Simulation summary

Sc3ZnGa3Ge2 (space group P-62m) / AM05 / cell volume V: 155.0 Å³ / number of atoms in the cell: 9
Ca6CTeCl6 (space group P4/mmm, No. 123) / r2SCAN+rVV10 / cell volume V: 366.8 Å³ / number of formula units Z: 1